DFT results

PBEsol predicts that B2NP (R3m) has a G_H of 189.2 GPa, a Hill Young's modulus E_H of 442.3 GPa, an elastic stiffness coefficient c11 of 447.1 GPa, an elastic stiffness coefficient c12 of 96.21 GPa, an elastic stiffness coefficient c13 of 78.59 GPa and an elastic stiffness coefficient c33 of 617.4 GPa.
r2SCAN gives Rb2CrCl2Br2 (I4/mmm) (spins alternating (101) planes) (remark: doubtful: it includes the strain energy of another functional's geometry) a ΔE vs. ferromagnetic start of 161.9 meV per Cr atom.
r2SCAN+rVV10 with HSE06 band edges predicts that Pm-3m CsCl(100) on Fm-3m NiO(100) has a ΔE_v (CsCl relative to NiO) of -2.71 eV and a ΔE_c (CsCl relative to NiO) of -0.74 eV.
PBEsol predicts that SrCa2SSe2 (Immm) (-3.6% biaxial strain in the (001) plane, other dimensions held) has a lowest zone-centre optic mode frequency (negative when imaginary) of 110.6 cm⁻¹, a ⟨ε_∞⟩ of 5.757 and a zero-frequency electronic refractive index (directional average) of 2.399.
r2SCAN+rVV10 gives Ga2S6SiZn (Pna21, orthorhombic) a formation energy from the elements of -0.83 eV atom⁻¹.
r2SCAN gives Au4Mg3Zn7 (C2/m, monoclinic) a reflectance (λ = 450 nm) of 69 %, a reflectance (λ = 550 nm) of 70 %, a reflectance (λ = 633 nm) of 73 % and a reflectance (λ = 650 nm) of 73 %.
r2SCAN gives BaF2O5TeW (P21/c, monoclinic) a √⟨u_a²⟩ of Ba at 298 K of 0.125 Å, an rms vibrational amplitude of Ba in the b direction at 298 K of 0.127 Å, a u_rms of Ba along c at 298 K of 0.123 Å, a √⟨u_a²⟩ of W at 298 K of 0.097 Å, an rms vibrational amplitude of W in the b direction at 298 K of 0.099 Å and a u_rms of W along c at 298 K of 0.082 Å.
r2SCAN predicts that Cu2In4Y3 (C2/m, monoclinic) has a L* of 74, a CIE 1976 a* coordinate of 2, a CIELAB b* of 2 and a metric chroma C*_ab of 3.
r2SCAN+rVV10 predicts that BiMg2O6P (Cmcm, orthorhombic) has a magnetization M of 0.00 μB/atom.
r2SCAN predicts that SrIrF6 (P-1) has a ratio of bulk to shear moduli (K/G) of 1.92, a longitudinal sound velocity of 3.74 km s⁻¹, a transverse wave speed c_T of 2.07 km s⁻¹, a Debye-averaged speed of sound of 2.31 km s⁻¹, a Θ_D of 293 K and a glass limit of κ_lat of 0.80 W/m·K.
PBEsol+DMFT at 600 K with a fixed double counting predicts that GeMnNb (P-62m, hexagonal) (double counting: fixed, bands: pbesol, kelvin: 600) has a smaller of the magnetic-ion shares of the valence and conduction band edge states in DMFT, taken as 0 when no gap exists or a wide band sets it of 0.00 %.
HSE06 gives MgTe4Tl2U (P2/m, monoclinic) a calculated E_g^dir of 1.29 eV.
r2SCAN+U predicts that K3CuO2 (P41212) has a volume of 20.3 Å3/atom.
HSE06 gives the point defect In(Ga) (4-fold site) in AlGa4N3P2 (C2, monoclinic) (1 of 12 replaced) a calculated largest spacing between adjacent energy levels near the Fermi level of 2.214 eV and a calculated energy separation between the highest filled and lowest empty states of 2.214 eV.
r2SCAN predicts that Y2ZnIn (Fm-3m) (+1.5% biaxial strain in the (110) plane) has a lowest zone-centre optic mode frequency (negative when imaginary) of 98.97 cm⁻¹.
r2SCAN gives Am2BrClO2 (P21/m, monoclinic) (periodic 2/2 multilayer) a magnetization M of 2.00 μB/atom.
r2SCAN shifted to the HSE06 gap gives GdO6OsSr2 (C2/m, monoclinic) a principal refractive index at 589 nm (26° from a) of 2.25, a refractive index (589 nm, 58° from c) of 2.26 and a 589 nm refractive index along an indicatrix axis inclined at 35° to b of 2.33.
r2SCAN+rVV10 predicts that C30H26N12S2 (P-1, triclinic) has an energy above the convex hull of 260 meV per atom, a cohesive energy E_c of 5.02 eV atom⁻¹ and a density of 1.46 g/cm³.
rev-vdW-DF2 predicts that Cu2PbS2Se (Imm2) has an electronic DOS in a window of about ±0.2 eV centered on the Fermi energy of 0.654 states/eV per atom.
r2SCAN gives FePaSi (Cmcm, orthorhombic) a calculated band gap with SOC of 0.00 eV.
r2SCAN predicts that AgAl4Y5 (P4/mmm, tetragonal) (remark: metallic, and in good metals electrons carry most of the heat) has a ratio of bulk to shear moduli (K/G) of 1.85, a longitudinal sound velocity of 4.98 km s⁻¹, a transverse wave speed c_T of 2.79 km s⁻¹, a Debye-averaged speed of sound of 3.11 km s⁻¹, a Θ_D of 323 K and a glass limit of κ_lat of 0.72 W/m·K.
r2SCAN gives a neutral Sc vacancy (site 3 of 3) in Y2Sc3InN6 (Pmm2) (24-atom cell) (remark: doubtful: the moment doesn't fit the electron count, so bands are partly filled on this k-mesh) a cell spin magnetic moment of 2.657 μB and a max. atomic spin moment m_s of 0.385 μB.
r2SCAN+rVV10 with HSE06 band edges predicts that the point defect N(S) in InS3Sb (Pnma, orthorhombic) (4c site (0.31, 0.25, 0.21), most favorable growth conditions for this defect) has a midgap formation energy of 2.42 eV.
LDA gives nevskite (BiSe) (P-3m1) a shear modulus of 24 GPa and an elastic modulus (E) of 62 GPa.
r2SCAN predicts that tetragonal thallium indium telluride has a magnetization M of 0.00 μB/atom.
r2SCAN+U+rVV10 predicts that AgBiCl6Mn (P-31c, trigonal) has an absolute value of the spin moment μ_S at the Mn site (SOC included) of 4.49 μB.
r2SCAN predicts that Cd3HgO4 (Pmn21, orthorhombic) has a ⟨V_Bader⟩(Hg) of 22.1 Å3, a ⟨V_Bader⟩(Cd) of 17.6 Å3 and a ⟨V_Bader⟩(O) of 14.5 Å3.
r2SCAN predicts that BaCu3Zn2 (Cmcm, orthorhombic) has an optical absorption per unit volume of a small spherical particle in water between 400 and 700 nm of 24 μm²/μm³ and an optical absorption per unit volume of a small spherical particle in water between 700 and 1350 nm of 4.1 μm²/μm³.
r2SCAN+rVV10 predicts that Cl2GeSe (Pnna, orthorhombic) has a volume of 28.6 Å3/atom.
r2SCAN+rVV10 gives tetragonal iron monosulfide a single-crystal elastic constant C11 of 87.3 GPa, a single-crystal elastic constant C12 of 42.4 GPa, a single-crystal elastic constant C13 of 16.0 GPa, a single-crystal elastic constant C33 of 29.2 GPa, a single-crystal elastic constant C44 of 14.0 GPa and a single-crystal elastic constant C66 of 58.6 GPa.
r2SCAN gives BiCaGa2 (P4/mmm, tetragonal) a calculated electronic band gap of 0.00 eV.
AK13 gives Ba3Sb2O8 (R-3m) (on the lattice of Ba3As2O8) a calculated E_g^dir of 4.221 eV.